First-principles data

| compound | space group | functional | result |
|---|---|---|---|
| Ac3Ta2O2N5 | I4/mmm | r2SCAN | unit cell volume (24 atoms) 360.2 Å³ |
| GaNiLa2 | R3m | r²SCAN+SOC | unit cell volume (hexagonal axes, 12 atoms) 298.1 Å³; volume per atom 24.84 Å³ |
| SnAg2SSe2 | Cmc21 | HSE06 | unit cell volume (24 atoms) 645.5 Å³ |
| wurtzite GeSi | - | HSE06+D3 | unit cell volume 82.84 Å³; number of atoms in the cell 4 |
| Al5Ni | C2/m | PBEsol | unit cell volume 175.0 Å³; number of atoms in the cell 12 |
| Pt3NiTi4Ge4 | P-43m | PBEsol | unit cell volume 199.5 Å³; number of formula units Z 1 |
| Mg6O5Se | C2/m | r2SCAN | unit cell volume (24 atoms) 267.3 Å³; volume per atom 11.14 Å³ |
| cesium cobalt trichloride (CsCoCl3) | P63/mmc | r2SCAN | unit cell volume (10 atoms) 273.6 Å³ |
| Pt3NiZr4Ge4 | Pm | r2SCAN | unit cell volume (12 atoms) 201.0 Å³ |
| ytterbium dodecaboride (YbB12) | Fm-3m | r2SCAN | unit cell volume 415.9 Å³; number of atoms in the cell 52; volume per atom 7.997 Å³ |
| InAgIrMg | F-43m | r2SCAN | unit cell volume 272.8 Å³; number of formula units Z 4 |
| SnZrPb2O6 | Pmm2 | SevenNet-l3i5 (machine-learned potential) | unit cell volume 147.5 Å³; number of formula units Z 1 |